| crystal | symmetry | method | result |
|---|---|---|---|
| MgAu2O4 | P2_1/c, monoclinic | r2SCAN meta-GGA | unit-cell volume 171.4 Å³; number of formula units Z 2 |
| tetragonal Mn2Sb | P4/nmm | vdW-DF3-opt2 | unit-cell volume 95.46 Å³; number of atoms in the cell 6 |
| KTl2Br3 | Immm, orthorhombic | r2SCAN meta-GGA | volume of the unit cell 443.1 Å³; number of atoms in the cell 12 |
| HfTiMnNi | P4mm, tetragonal | HSE06 hybrid DFT | unit-cell volume 57.81 Å³; number of formula units Z 1 |
| Ba2BeAl2Si3O12 | R3, rhombohedral | r2SCAN meta-GGA | volume of the unit cell (hexagonal axes) 863.4 Å³; number of formula units Z 3; volume per atom 14.39 Å³ |
| InGaAlP3 | P6_3mc, hexagonal | r2SCAN meta-GGA | unit-cell volume (12 atoms) 265.5 Å³; volume per atom 22.13 Å³ |
| ZrTa5N6 | C2/m, monoclinic | MACE-MPA-0 (machine-learned potential) | unit cell volume 271.9 Å³; number of atoms in the cell 24; volume per atom 11.33 Å³ |
| IrAsS | Pmn2_1, orthorhombic | DFT (PBEsol) | unit cell volume 100.1 Å³; number of atoms in the cell 6 |
| SbAlP2 | R3m | PET-OMAD-S (machine-learned potential) | unit cell volume (hexagonal axes) 302.4 Å³; number of formula units Z 3 |
| TaTiVN3 | P3, trigonal | r2SCAN meta-GGA | unit-cell volume (Z = 2) 123.7 Å³ |
| CsMgP | P4/nmm, tetragonal | mBEEF | unit cell volume 180.6 Å³; number of formula units Z 2; volume per atom 30.09 Å³ |
| (C4H8O2)(Cl2) | C2/m, monoclinic | r2SCAN+D4 | cell volume 323.2 Å³; number of atoms in the cell 32; volume per atom 10.10 Å³ |
| Ta2W3Re2Ni2 | I4/mmm, tetragonal | r2SCAN meta-GGA | unit cell volume 267.1 Å³; number of formula units Z 2 |
| Sc3RuIr2Al3 | P-62m | DFT (PBEsol) | unit cell volume 147.3 Å³; number of formula units Z 1 |
| MgGaMoO4 | Imma, orthorhombic | r2SCAN+U | conventional cell volume 307.2 Å³; number of formula units Z 4; volume per atom 10.97 Å³ |
| HfMo2CrN4 | P3m1, trigonal | DFT (PBEsol) | cell volume V (8 atoms) 78.63 Å³; volume per atom 9.829 Å³ |